vanadium nitride (100) (Fm-3m) on Li2PdO2 (011) (Immm) | r²SCAN+rVV10 (remark: this method failed a lab check: work of separation) | work of separation 1.07 J/m²
copper(I) bromide (110) (F-43m) on cadmium silicon arsenide (101) (I-42d), coincidence cell 2 | r²SCAN+rVV10 | work of separation 0.396 J/m² | shortest distance across 2.30 Å | interface dipole 0.369 eV
niobium nitride (100) (Fm-3m) on gallium arsenide (110) (F-43m) | r²SCAN+rVV10 (remark: this method failed a lab check: work of separation) | work of separation 1.17 J/m²
iridium (110) (Fm-3m) on lanthanum aluminate (10-14) (R-3c) | r²SCAN+rVV10 (remark: this method failed a lab check: work of separation) | work of separation 1.97 J/m²
Pnma NiSi(011) on Cmmm Nb5B6(010) | r²SCAN+rVV10 | work of separation 4.54 J/m² | shortest distance across 2.21 Å | contact potential 0.80 eV
Ti2AlC (0001) (P63/mmc) on BaMg2Bi2 (0001) (P-3m1) | r²SCAN+rVV10 (remark: this method failed a lab check: work of separation) | work of separation 2.17 J/m²
chromium (110)/titanium dioxide (101) (rutile structure) interface | r²SCAN+rVV10 (remark: this method failed a lab check: a work of adhesion's change between two substrates) | work of separation 2.36 J/m² | work of adhesion (at most twice the metal's surface energy) 2.36 J/m² | contact angle 104 degrees
cobalt (0001)/diplatinum silicide (100) (ThH2 type) interface | r²SCAN+rVV10 | work of separation 3.56 J/m² | work of adhesion (at most twice the metal's surface energy) 3.56 J/m² | contact angle 67 degrees | spacing 2.09 Å
zinc telluride (110) (F-43m) on RbHoSe2 (10-14) (R-3m) | r²SCAN+rVV10 | work of separation 0.393 J/m² | shortest distance across 2.50 Å | interface dipole 1.05 eV
scandium vanadate (100) (I41/amd) on InSiTe3 (0001) (P-31m) | r²SCAN+rVV10 | work of separation 0.262 J/m² | shortest distance across 3.26 Å | interface dipole -0.0300 eV
niobium monoboride (010) (Cmcm) on Ba2ZrS4 (001) (I4/mmm) | r²SCAN+rVV10 (remark: this method failed a lab check: work of separation) | work of separation 1.51 J/m²
sodium yttrium sulfide (0001) (R-3m) on ceria (111) (Fm-3m) | r²SCAN+rVV10 | work of separation 0.539 J/m² | shortest distance across 2.61 Å | interface dipole -1.69 eV